Calculated properties

At the PBEsol+DMFT level, the (100) surface of Fe2PdAl2B2 (space group Cmmm) (4.3 Å film) shows an electronic heat capacity coefficient γ of 54.852 mJ/(mol K²).
At the PBEsol+DMFT level, rhombohedral Al2Co3 (space group R-3m) shows an electronic heat capacity coefficient γ of 55.80 mJ/(mol K²).
At the PBEsol+DMFT level, orthorhombic HfTi2Ga (space group Pmmm) shows an electronic heat capacity coefficient γ of 12.908 mJ/(mol K²).
In experiments on unstrained NbO (ordered defect NaCl, Pm-3m), the Sommerfeld coefficient is 2.48 mJ/(mol K²). According to PBEsol+DMFT, rhombohedral NbO (space group R-3m) (in the unit cell of VO) has an electronic heat capacity coefficient γ of 1.886 mJ/(mol K²).
According to PBEsol+DMFT, tetragonal Mo5Nb3 (space group P4/mmm) (in the unit cell of Ta5Nb3) has an electronic heat capacity coefficient γ of 10.264 mJ/(mol K²).
According to PBEsol+DMFT, cubic Co3Al (space group Fm-3m) has an electronic heat capacity coefficient γ of 95.68 mJ/(mol K²).
At the PBEsol+DMFT level, monoclinic PtPd6Ag2 (space group C2/m) shows an electronic heat capacity coefficient γ of 24.651 mJ/(mol K²).
At the PBEsol+DMFT level, the (11-20) surface of BaRhZn2 (space group R3m) (4.4 Å film) shows an electronic heat capacity coefficient γ of 4.036 mJ/(mol K²).